DFT results

According to r2SCAN, Au4 Ga1 Sb1 Sn2 (space group P2/m) has a quadrupole coupling size (Sb) of 58.2 MHz and a highest NQR line (Sb) of 16.3 MHz. At the PBEsol level, ordered PbMg0.5Cd0.5SnSe3 (space group C2) (remark: doubtful: it relaxed to a cell whose proportions differ from the given one's by over 8%) shows a volume of 25 Å³/atom. According to HSE06+D3, Cs2 O12 Te1 W3 (space group P63) has an isotropic shear modulus of 33.4 GPa, an isotropic Young's modulus of 84.7 GPa, an isotropic Poisson's ratio of 0.269, an elastic constant C11 of 168 GPa, an elastic constant C12 of 68.2 GPa and an elastic constant C13 of 31.9 GPa. According to HSE06, Ag4 F1 Se2 (space group Cmcm) has a theoretical band gap of 0.0 eV. According to HSE06, holes in In4GeS4 (space group Pa-3) has a Seebeck coefficient at 900 K (doping 1e+18 per cm³) of 716 μV/K, a Seebeck coefficient at 900 K (doping 1e+19 per cm³) of 518 μV/K, a Seebeck coefficient at 900 K (doping 1e+20 per cm³) of 320 μV/K and a Seebeck coefficient at 900 K (doping 1e+21 per cm³) of 126 μV/K. At the r2SCAN level, Al4 Ir2 La1 Rh1 (space group R-3m) shows a states at the Fermi level of 0.35 per eV per atom. According to PET-OMat-S (machine-learned potential), Mn1 O8 Rh2 W1 (space group Cmmm) ((100) plane strained biaxially by -3.6%) has a volume of 11 Å³/atom. According to r2SCAN, Al1 Na4 O8 Sc3 (space group R-3m) has a formation energy of -3.0 eV/atom. At the r2SCAN level, Al3 Pd1 Zr2 (space group R-3m) (uniaxial ε_[1-100] = +3%, ε⊥ = 0) shows a density of states within about 0.2 eV of the Fermi level of 0.876 states/eV per atom, an energy relative to the unstrained cell of 11.32 meV/atom and a uniaxial stress, positive in tension of 6.707 GPa. At the HSE06 level, Sr2Zr7O16 (space group P-1) shows a theoretical least direct gap of 5.40 eV and a theoretical band gap with spin-orbit coupling of 5.26 eV. At the MACE-MPA-0 (machine-learned potential) level, the Mo1 V10 (001) surface (space group C2/m) (d_slab = 16.8 Å) shows a surface energy of 3.0 J/m2. At the HSE06 + SOC level, conduction-band electrons in B3 H18 Li1 Mg1 N2 (space group P63/m) shows a Seebeck coefficient at 900 K (doping 1e+18 per cm³) of -658 μV/K, a Seebeck coefficient at 900 K (doping 1e+19 per cm³) of -460 μV/K, a Seebeck coefficient at 900 K (doping 1e+20 per cm³) of -271 μV/K and a Seebeck coefficient at 900 K (doping 1e+21 per cm³) of -113 μV/K. At the HSE06 level, N2 Sc4 Te3 (space group Pnma) (uniaxial [100] strain of -3%) shows a theoretical smallest direct gap of 1.819 eV, an energy relative to the unstrained cell of 5.926 meV/atom and a uniaxial stress, positive in tension of -2.796 GPa. According to r2SCAN + SOC, holes in NbAs (space group I41md) (remark: The undoped crystal's own electrons and holes change the coefficient by 10 μV/K or more up to 10²⁰ per cm³ at 300 K, up to 10²⁰ at 600 K and up to 10²¹ at 900 K, and the second set's often at heavier doping and lower temperature too. Those values, of which some even have their sign reversed, hang on the overlap, and on giving electrons and holes the same relaxation time. r2SCAN can close a real gap. HSE06 gives these bands no gap) has a Seebeck coefficient at 900 K (doping 1e+18 per cm³) of -9 μV/K, a Seebeck coefficient at 900 K (doping 1e+19 per cm³) of -8 μV/K, a Seebeck coefficient at 900 K (doping 1e+20 per cm³) of 7 μV/K and a Seebeck coefficient at 900 K (doping 1e+21 per cm³) of 64 μV/K. At the r2SCAN+rVV10 level, hexagonal NbB2(10-11) deposited on tetragonal AgGaS2(101) (remark: this method failed a lab check: work of separation) shows a work of separation of 1.36 J/m². At the r2SCAN+rVV10 level, Ag1 Cu1 Ge1 Te4 Zn1 (space group I-4) shows a mean on site force constant (Ag) of 66 N/m, a mean on site force constant (Cu) of 78 N/m, a mean on site force constant (Zn) of 73 N/m, a mean on site force constant (Ge) of 144 N/m and a mean on site force constant (Te) of 121 N/m.